DFT results

Task: estimate the HSE06+SOC result for holes in CaMg3O4 (Cmmm).
Answer: Seebeck coefficient (1e+18 cm⁻³ doping, 300 K) 588 uV/K, Seebeck coefficient (1e+19 cm⁻³ doping, 300 K) 392 uV/K, Seebeck coefficient (1e+20 cm⁻³ doping, 300 K) 215 uV/K and Seebeck coefficient (1e+21 cm⁻³ doping, 300 K) 104 uV/K

Q: What does r²SCAN+rVV10 give for NbSi2(0001)/ZnTe(110)?
A: The shortest interatomic distance across the interface is 2.41 Å and the interface dipole is -0.32 eV.

Q: What does r²SCAN with HSE06 band edges give for zirconium on the copper site in orthorhombic CuInZrSe3 (Cmcm) (at the chemical potential limit most favorable to the defect) (remark: further charges may be stable)?
A: The energy of defect formation with the Fermi level at the gap centre is 1.31 eV.

Q: What does EAM (force field) give for Pd7Al (I4/mmm) (remark: without LO-TO splitting)?
A: The maximum zone-center phonon frequency (no LO-TO splitting) is 274 cm^-1.

Q: What does r²SCAN+U+rVV10 shifted to the HSE06 gap give for TlCdVCl6 (C2/c)?
A: The refractive index n at 37° from [100] (λ = 589 nm) is 1.91, the n (E ∥ b, λ = 589 nm) is 1.94 and the 589 nm refractive index for polarization 37° off the c-axis is 1.96.

Q: What does HSE06 give for Ti5Si3(10-11)/Si(001) interface with Al substituted for Si (at a coverage of 1.69 × 10¹⁴ atoms cm⁻²) (remark: another sort of site lies lower; a nearly equal site gives another shift; the contact is strongly strained; an idealized interface; the same calculation in r2SCAN failed its lab check)?
A: The energy on the substitutional site in the interior of Si relative to the main interface site is 1.49 eV, the solute energy relative to the main interface site (Si site, third atomic layer on the Si side) is 0.00 eV, the energy difference ΔE (substitutional site in the 2nd Si atomic plane minus main interfacial site) is 0.09 eV and the energy change on moving the impurity from the main interface site to the Si site in the bulk of Ti5Si3 is 1.87 eV.

Q: What does r²SCAN+rVV10 give for orthorhombic Bi3Se4 (Cmmm)?
A: The theoretical SOC-corrected band gap is 0.00 eV.

Task: estimate the r²SCAN+rVV10 result for Fm-3m Ac(100) on Pm-3m PbTiO3(100).
Answer: shortest interatomic distance across the interface 2.58 Å and interface dipole -0.86 eV

Q: What does r2SCAN give for an orthorhombic PaTa2B3O12(101) slab (Fddd)?
A: The specific surface energy is 0.7 J/m2.

Task: estimate the PBEsol result for orthorhombic Mg2TaN3 (Cmc21).
Answer: theoretical electronic band gap 3.0 eV

Q: What does r²SCAN+rVV10 give for triclinic C13H13BrO4S (P-1)?
A: The magnitude of e²qQ/h at the Br site is 545 MHz and the maximum bromine nuclear quadrupole resonance (NQR) frequency is 273 MHz.

Q: What does a dielectric-dependent hybrid+SOC give for β-Al0.25In0.5Ga1.25O3/β-AlIn0.5Ga0.5O3, (010) orientation, at the in-plane lattice constant of β-Al0.5In0.5GaO3?
A: The barrier height for electrons going from β-Al0.25In0.5Ga1.25O3 to β-AlIn0.5Ga0.5O3 is 0.354 eV, the theoretical band gap E_g of β-Al0.25In0.5Ga1.25O3 is 4.56 eV and the theoretical band gap E_g of β-AlIn0.5Ga0.5O3 is 5.07 eV.

Task: estimate the HSE06+SOC result for CB electrons in rhombohedral CaTi(BO3)2 (R-3) (remark: The electrons are so heavy that they may hop rather than move in bands, which the calculation assumes).
Answer: Seebeck coefficient (1e+18 cm⁻³ doping, 600 K) -863 uV/K, Seebeck coefficient (1e+19 cm⁻³ doping, 600 K) -664 uV/K, Seebeck coefficient (1e+20 cm⁻³ doping, 600 K) -466 uV/K and Seebeck coefficient (1e+21 cm⁻³ doping, 600 K) -268 uV/K

Task: estimate the r2SCAN result for tetragonal Mg2CoAg (P4/mmm) (remark: doubtful: a missing or small moment may come from starting with too little spin, or none; without LO-TO splitting).
Answer: maximum zone-center phonon frequency (no LO-TO splitting) 329 cm^-1

Q: What does r²SCAN+rVV10 give for amorphous Hf0.52Sc0.48O1.091N0.446 (remark: a learned potential made the glass)?
A: The 300 K min. thermal conductivity (Cahill-Pohl) is 0.99 W/(m·K), the high-T Cahill-Watson-Pohl minimum thermal conductivity is 1.1 W/(m·K), the longitudinal sound velocity is 5.38 km/s and the transverse sound velocity v_t is 2.79 km/s.

Q: What does r²SCAN+rVV10 give for demicheleite-(Cl) (BiSCl) (Pnma)?
A: The number of electrons in occupied 6s states per Bi atom is 1.9, the occupied Bi 6s band center relative to the valence band maximum is -9.58 eV, the number of electrons in occupied 6p states per Bi atom is 2.1, the number of electrons in occupied 3p states per S atom is 4.6, the occupied S 3p band center relative to the valence band maximum is -1.90 eV and the number of electrons in occupied 3p states per Cl atom is 5.5.

Task: estimate the r2SCAN result for orthorhombic Zr2NbRu3 (Cmmm).
Answer: elastic stiffness constant C44 68.7 GPa, elastic stiffness constant C55 67.9 GPa and elastic stiffness constant C66 85.7 GPa

Q: What does r2SCAN give for the (11-22) surface of Mo2AlSi3 (P3112)?
A: The workfunction is 4.5 eV.

Q: What does r2SCAN give for tetragonal Ag8Al (I4/mmm)?
A: The calculated density is 9.65 g cm⁻³, the energy relative to competing phases is 24 meV per atom, the cohesive energy of the solid is 2.96 eV atom⁻¹ and the D(E_F) is 0.27 per eV per atom.

Q: What does HSE06 give for cubic Na3TeF (Pm-3m)?
A: The theoretical electronic band gap is 3.1 eV.

Task: estimate the r2SCAN result for tetragonal ScMnPd14 (P4/mmm).
Answer: product of resistivity and electron mean free path along the least favourable axis 12.5 ×10⁻¹⁶ Ω m² and spin polarization P of the electric current 1 %

Task: estimate the r²SCAN+rVV10 result for orthorhombic SeO2 (P212121).
Answer: bulk elastic modulus 25 GPa

Task: estimate the r2SCAN result for Pa3SiN6 (Cmc21).
Answer: convex hull distance ΔE_hull 70 meV per atom, cohesive energy of the solid 6.99 eV atom⁻¹, calculated density 9.82 g cm⁻³ and formation energy with SOC -1.757 eV atom⁻¹

Task: estimate the r²SCAN shifted to the HSE06 gap result for monoclinic RhNbO4 (C2/m).
Answer: refractive index in the long-wavelength limit 2.49, ε_inf 6.20, refractive index at a wavelength of 589 nm 2.73, Δn(λ → ∞) 0.353, optical anisotropy Δn (589 nm) 0.686 and direct absorption onset at α = 1 μm⁻¹ 2.67 eV